DFT results

With HSE06, we obtain for Li12UN6 (R-3) a calculated band gap E_g of 2.61 eV.